DFT results

| crystal | space group | system | method | remark | result |
|---|---|---|---|---|---|
| orthorhombic CePN₃ | Cmcm | - | r²SCAN shifted to the HSE06 gap | - | n (E ∥ a, λ = 589 nm) 2.78; b-axis refractive index at 589 nm 2.84; RI at 589 nm (along c) 2.93 |
| monoclinic La₂Si₂O₇ | C2/m | La-site Mg (MgLa) | HSE06 hybrid DFT | further charges may be stable | acceptor ionization energy (0/−) 0.89 eV; (0/−) level's depth below the conduction band minimum 5.34 eV |